Computed values

formula & space group & method & result \\
\hline
Li2NiAlO4 & P2/m & r2SCAN+U & average Bader charge of Li 0.90 e; average Bader charge of Ni 1.42 e; average Bader charge of Al 2.58 e; average Bader charge of O -1.45 e \\
monoclinic Au$_3$Cs$_6$H$_2$Cl & C2/m, monoclinic & r2SCAN+rVV10 & average Bader charge of Cs 0.78 e; average Bader charge of Au -0.78 e; average Bader charge of H -0.76 e; average Bader charge of Cl -0.85 e \\
tetragonal Al$_4$Cu$_9$Sr & I4/mcm, tetragonal & r2SCAN & average Bader charge of Sr 1.39 e; average Bader charge of Cu -0.77 e; average Bader charge of Al 1.39 e \\
La2ScIr4Ge3 & P-4m2 & r2SCAN & average Bader charge of La 1.60 e; average Bader charge of Sc 1.52 e; average Bader charge of Ir -1.24 e; average Bader charge of Ge 0.08 e \\
tetragonal Co$_2$Fe$_3$ & P4/mmm, tetragonal & r2SCAN & average Bader charge of Fe 0.17 e; average Bader charge of Co -0.26 e \\
orthorhombic AgPd$_3$Mg$_2$ & Cmmm, orthorhombic & r2SCAN & average Bader charge of Mg 1.59 e; average Bader charge of Pd -0.99 e; average Bader charge of Ag -0.21 e \\
YNi2Ga5 & Immm & r2SCAN & average Bader charge of Y 1.73 e; average Bader charge of Ni -0.78 e; average Bader charge of Ga -0.03 e \\
monoclinic NpCrCl$_6$ & C2/m, monoclinic & r2SCAN+U+rVV10 & average Bader charge of Cr 1.64 e; average Bader charge of Np 2.15 e; average Bader charge of Cl -0.63 e \\
monoclinic Tl$_{3}$Ce$_{2}$MnS$_{6}$ & C2/m, no. 12 & r2SCAN+rVV10 & average Bader charge of Tl 0.59 e; average Bader charge of Ce 1.93 e; average Bader charge of Mn 1.29 e; average Bader charge of S -1.15 e \\
tetragonal CeNaO$_2$ & I4$_1$/amd, tetragonal & r2SCAN+U & average Bader charge of Na 0.86 e; average Bader charge of Ce 2.03 e; average Bader charge of O -1.45 e \\
cubic IrY$_2$Li & Fm$\bar{3}$m, cubic & r2SCAN & average Bader charge of Li 0.81 e; average Bader charge of Y 1.40 e; average Bader charge of Ir -3.60 e \\
hexagonal NiTi$_3$Zr$_3$As$_2$ & P$\bar{6}$2m, hexagonal & r2SCAN & average Bader charge of Zr 1.12 e; average Bader charge of Ti 0.96 e; average Bader charge of Ni -2.31 e; average Bader charge of As -1.96 e \\
monoclinic C$_{12}$H$_4$Cl$_4$S$_4$ & P2$_1$/c, monoclinic & r2SCAN+rVV10 & average Bader charge of C 0.00 e; average Bader charge of H 0.12 e; average Bader charge of S 0.10 e; average Bader charge of Cl -0.22 e \\
hexagonal SnAgZr & P6$_3$mc, hexagonal & r2SCAN & average Bader charge of Zr 1.25 e; average Bader charge of Ag -0.68 e; average Bader charge of Sn -0.57 e \\
tetragonal Cr$_5$VGe$_2$ & P$\bar{4}$m2, tetragonal & r2SCAN & average Bader charge of V 0.75 e; average Bader charge of Cr 0.25 e; average Bader charge of Ge -1.00 e \\
triclinic C$_2$H$_{10}$ClFeN$_6$O$_3$S$_2$ & P$\bar{1}$, triclinic & r2SCAN+rVV10 & average Bader charge of Fe 1.14 e; average Bader charge of C 1.12 e; average Bader charge of O -0.70 e; average Bader charge of N -0.86 e; average Bader charge of H 0.51 e; average Bader charge of S -0.23 e \\
BaMg3Al2 & C2/m & r2SCAN & average Bader charge of Ba 1.17 e; average Bader charge of Mg 1.24 e; average Bader charge of Al -2.44 e \\
Sc3Zr2Ag & P4/mmm & r2SCAN & average Bader charge of Sc 1.17 e; average Bader charge of Zr -1.04 e; average Bader charge of Ag -1.42 e \\
monoclinic PmPr$_2$K$_3$O$_6$ & C2/m, monoclinic & r2SCAN & average Bader charge of K 0.81 e; average Bader charge of Pr 2.11 e; average Bader charge of Pm 2.10 e; average Bader charge of O -1.46 e \\
orthorhombic CuPt$_2$Ge & Fmmm, orthorhombic & r2SCAN & average Bader charge of Pt -0.50 e; average Bader charge of Cu 0.36 e; average Bader charge of Ge 0.64 e \\
Co$_7$Mo$_6$ μ phase & - & r2SCAN & average Bader charge of Mo 0.35 e; average Bader charge of Co -0.30 e \\
triclinic Ni$_2$Co$_4$V & P1, triclinic & r2SCAN & average Bader charge of V 1.09 e; average Bader charge of Co -0.11 e; average Bader charge of Ni -0.33 e \\
monoclinic C$_6$H$_{20}$N$_3$O$_8$P & P2$_1$, monoclinic & r2SCAN+rVV10 & average Bader charge of C 0.47 e; average Bader charge of H 0.42 e; average Bader charge of P 3.86 e; average Bader charge of O -1.39 e; average Bader charge of N -1.31 e \\
Cs3RbCa2F9 & P-3m1 & r2SCAN & average Bader charge of Cs 0.92 e; average Bader charge of Rb 0.90 e; average Bader charge of Ca 1.66 e; average Bader charge of F -0.78 e \\
cubic PtCoZrMg & F$\bar{4}$3m, cubic & r2SCAN & average Bader charge of Mg 1.59 e; average Bader charge of Zr 1.63 e; average Bader charge of Co -0.80 e; average Bader charge of Pt -2.41 e \\
cubic AlRuMnV & F$\bar{4}$3m, cubic & r2SCAN & average Bader charge of V 1.00 e; average Bader charge of Mn -0.44 e; average Bader charge of Ru -2.29 e; average Bader charge of Al 1.73 e \\
orthorhombic Co$_3$Mn$_2$Cr & Cmmm, orthorhombic & r2SCAN & average Bader charge of Cr 0.64 e; average Bader charge of Mn 0.47 e; average Bader charge of Co -0.53 e \\
double perovskite WFeCa$_2$O$_6$ & - & r2SCAN+U & average Bader charge of Ca 1.61 e; average Bader charge of Fe 1.51 e; average Bader charge of W 3.17 e; average Bader charge of O -1.32 e \\
orthorhombic ZrInAgS$_4$ & Imma, orthorhombic & r2SCAN & average Bader charge of Ag 0.50 e; average Bader charge of In 1.46 e; average Bader charge of Zr 2.23 e; average Bader charge of S -1.05 e \\
monoclinic In$_6$ZnAu$_{10}$ & C2/m, monoclinic & r2SCAN & average Bader charge of Au -0.54 e; average Bader charge of Zn 0.51 e; average Bader charge of In 0.81 e \\
orthorhombic Au$_5$AgY$_6$ & Cmmm, orthorhombic & r2SCAN & average Bader charge of Y 1.71 e; average Bader charge of Ag -1.26 e; average Bader charge of Au -1.80 e \\
rhombohedral Y2Fe17N3 & R-3m & r2SCAN & average Bader charge of Y 1.79 e; average Bader charge of Fe 0.06 e; average Bader charge of N -1.53 e \\